Calculated properties

Within r²SCAN+rVV10, F2 Nb1 Te1 (No. 123) (remark: doubtful: the pseudopotential, basis or grid may have caused an error) is found to have a cell volume of 90.87 Å³ and a number of formula units Z of 1. Within r²SCAN+rVV10, Rb2PaI2Cl4 (I4/mmm) is found to have a conventional cell volume of 651.2 Å³ and a number of formula units Z of 2. As2 S4 Sr1 (No. 1) was studied in AM05, where its unit cell volume equals 182.7 Å³ and its number of atoms in the cell equals 7. Within SevenNet-l3i5+D3(BJ) (machine-learned potential), Mg3 S1 Se2 (No. 119) is found to have a unit cell volume (12 atoms) of 295.3 Å³ and a volume per atom of 24.61 Å³. Within DFT (PBEsol), RbLiTaNbO6 (R3m) is found to have a unit-cell volume (hexagonal axes, 30 atoms) of 384.6 Å³ and a volume per atom of 12.82 Å³. Within PET-OMat-S (machine-learned potential), Li1 Mn1 O4 P1 (No. 82) is found to have a volume of the unit cell (14 atoms) of 182.2 Å³. B1 Bi1 Ni1 (No. 129) was studied in r²SCAN+rVV10, where its unit cell volume equals 95.16 Å³, its number of formula units Z equals 2 and its volume per atom equals 15.86 Å³. Within r²SCAN+D4, Cu2 S4 Ta1 (No. 121) is found to have a unit cell volume of 303.7 Å³ and a number of atoms in the cell of 14.